Calculated properties

* orthorhombic SrSnO3 (Pnma), Al_Sn, in the growth that favours it most: r2SCAN with HSE06 band edges (remark: further charges may be stable) formation energy with Fermi level at valence band top (charge -1) 2.75 eV
* monoclinic ordered Cd0.25Hg0.75O (Pm): r2SCAN+D3(BJ) volume 15.3 Å³ per atom
* monoclinic Na2BiSbO4 (C2): r²SCAN electron density of states mass 0.44 m_e, effective density of conduction states at 300 K 7.4e+18 per cm³, distance to the next conduction band 1.64 eV, hole mass 1.1 m_e, hole density of states mass 1.6 m_e, effective density of valence states at 300 K 4.9e+19 per cm³
* hexagonal UPdGe (P-62m): optB86b-vdW density of states within about 0.2 eV of the Fermi level 1.922 states/eV per atom, spin polarisation near the Fermi level 72.70 %, largest spin moment on one atom 2.221 μB
* a-Al0.5B0.5O1.09N0.27–GaN interface: r2SCAN with hybrid band edges (remark: a learned potential made the glass) hole barrier 0.581 eV
* C14H10CdO6 (P2/c): r2SCAN+rVV10 exfoliation energy 27.8 meV/Å², exfoliation energy 43 meV/atom, exfoliation energy without relaxing the layer 34.2 meV/Å², layer ionisation energy 5.34 eV
* orthorhombic CaSnSeTe (Pmm2): PBEsol bulk modulus 41 GPa
* ZrAuZn4 (P6/mmm), +0.8% biaxial strain in the (11-20) plane: PET-MAD-S 1.6 (machine-learned potential) lowest optical phonon at the zone centre (negative if imaginary) 66.29 cm⁻¹
* triclinic ordered Hf0.25Ti0.75O2 (P-1): r2SCAN shifted to the HSE06 gap onset of direct absorption at 1 per μm 4.18 eV, calculated onset above band gap 0.12 eV, onset of direct absorption at 10 per μm 4.39 eV, direct absorption at 589 nm 0.00 per μm, efficiency of an ideal solar cell 0.5 μm thick by direct absorption 0.0 %
* cubic NbNi4Ru (F-43m): r²SCAN plasma frequency 3.57 eV, rms Fermi velocity 2.29 ×10⁵ m/s, resistivity times mean free path 9.97 ×10⁻¹⁶ Ω m², spin polarisation of current 20 %
* orthorhombic CdPb2SSe2 (Cmc2_1): HSE06 calculated band gap 1.62 eV
* rhombohedral SrCoGe2 (R-3m): r²SCAN resistivity times mean free path along worst axis 26.7 ×10⁻¹⁶ Ω m², spin polarisation of current 17 %
* amorphous As40Se60: HSE06 (remark: a learned potential made the glass) calculated gap without tail states 2.14 eV
* orthorhombic SrCdGe (Pnma): r²SCAN (remark: metallic, and in good metals electrons carry most of the heat) bulk over shear modulus 1.61, longitudinal sound speed 3.89 km/s, transverse sound speed 2.27 km/s, mean sound speed 2.52 km/s, Debye temperature 254 K, minimum lattice thermal conductivity 0.54 W/(m K)
* orthorhombic SnPbGe2 (Pmc2_1): PBEsol+SOC volume 30.2 Å³ per atom
* tetragonal CsNaZnS2 (I-4m2): LDA+U mean electron mass 0.24 electron masses
* K2MnBr4Cl2 (C2/m): HSE06 sizes of the largest moments within atomic spheres (Mn) 3.35 μB
* CuTi2O2(PO4)2 (P21/c): r2SCAN+U field gradient Vzz (Cu) -19.7 ×10²¹ V/m², field gradient's asymmetry (Cu) 0.18, quadrupole coupling size (Cu) 105 MHz, highest NQR line (Cu) 52.7 MHz, field gradient Vzz (Ti) -3.71 ×10²¹ V/m², field gradient's asymmetry (Ti) 0.84
* Ag2In2GeS6 (Cc): r²SCAN highest polar longitudinal frequency 429 cm-1
* tetragonal Sr3O(CO4) (I4/mcm), La_Sr, site 8h at 0.18 0.68 0, in the growth that favours it most: r2SCAN with HSE06 band edges (remark: further charges may be stable) formation energy with Fermi level in mid gap 1.05 eV
* monoclinic BiSc2Se5 (C2/c): r2SCAN+rVV10 volume 26.3 Å³ per atom
* B2 AuZn (Pm-3m): r²SCAN electrons per atom (filled shells, Au 5d) 9.8, band centre from the Fermi level (filled shells, Au 5d) -5.15 eV, electrons per atom (filled shells, Zn 3d) 10, band centre from the Fermi level (filled shells, Zn 3d) -7.94 eV
* CaGeO3 wollastonite(01-1) surface (P-1), top layer O, then 2 O, from the bulk band edges: r²SCAN surface ionization energy 7.43 eV
* A-site-ordered spinel CuGaCr4S8, at 300 K: r²SCAN frequency below which heat is carried (50%) 50 cm-1, frequency below which heat is carried (90%) 135 cm-1
* orthorhombic Sr3Y2BiCu3FeO12 (Amm2): r2SCAN+U mean Bader basin volume (Sr) 16.4 Å³, mean Bader basin volume (Y) 11.8 Å³, mean Bader basin volume (Bi) 20.1 Å³, mean Bader basin volume (Cu) 9.5 Å³, mean Bader basin volume (Fe) 8.1 Å³, mean Bader basin volume (O) 13.1 Å³
* TiGeO4 (P21/c), Cl on O's site, site 4e at 0.35 0.7 0.66, in the growth that favours it most: r2SCAN with HSE06 band edges (remark: further charges may be stable) formation energy with Fermi level at valence band top (charge 0) 3.20 eV
* rhombohedral SnHfO3 (R3m): LDA volume 13.6 Å³ per atom
* a-B55C33N12 (ρ = 3.109 g/cm³): r2SCAN+rVV10 (remark: a learned potential made the glass; the glass is under strong stress) mean Born charge (B) 1.30 e, mean Born charge (C) -1.33 e, mean Born charge (N) -2.30 e
* tetragonal WAlGe (I4mm): r²SCAN resistivity times mean free path along worst axis 27.3 ×10⁻¹⁶ Ω m²
* rhombohedral Ti3TaC2N2(01-18) surface (R-3m): the study of adsorption in HSE06 (starting from r2SCAN's structures) adsorption energy of O by HSE06 -0.241 eV
* Os(0001)/Ru-terminated caesium chloride-type RuSi(111): r2SCAN+rVV10 work of separation 4.15 J/m², work of adhesion (at most twice the metal's surface energy) 4.15 J/m², contact angle 82 degrees, spacing 2.12 Å
* Zn substituting for Ga or In at the In0.25Ga0.75As/GaAs(001) interface, 1.56×10¹⁴ per cm²: r²SCAN segregation energy (from the interior of GaAs) -0.13 eV, segregation energy (from the interior of In0.25Ga0.75As) 0.03 eV, partition energy (inside In0.25Ga0.75As less inside GaAs) -0.16 eV